First-principles data

compound  space group  functional  remark  result
orthorhombic strontium chromium oxide Sr2CrO4  Immm  r2SCAN+U  -  total magnetic moment 0.00 μB/formula unit
rhombohedral actinium gold selenide AcAuSe2  R-3m  r²SCAN  -  total magnetic moment per formula unit 0.00 μB
hexagonal calcium nickel oxide CaNi3O6  P6322  r2SCAN+U  -  net magnetic moment 0.00 μB per formula unit
rhombohedral intermetallic TaCo  R-3m  HSE  -  total spin moment 2.30 μB per formula unit
hexagonal intermetallic Mg14AlSn  P-6m2  r²SCAN  -  net moment 0.00 μB/formula unit
cubic barium neptunium hafnium oxide Ba4NpHf3O12  Im-3m  r2SCAN+U  -  net magnetic moment 0.00 μB per formula unit
monoclinic TeSeO4  C2  HSE  -  total magnetic moment 0.00 μB per formula unit
tetragonal PdCd8Zn7Si16P32  I-4  r²SCAN  -  magnetic moment per formula unit 0.00 μB
K3MnSc2S6  C2/m  r²SCAN  -  total spin moment per formula unit 0.00 μB
rhombohedral GeSi2N4  R-3  r2SCAN+rVV10  -  total spin moment 0.00 μB/formula unit
orthorhombic copper chromium sulfide CuCr3S5  Pna21  r²SCAN  the magnetic order is undecided  net magnetic moment 6.00 μB per formula unit
FeSi3  Cmce  r²SCAN  the magnetic order is undecided  total magnetic moment 0.00 μB/formula unit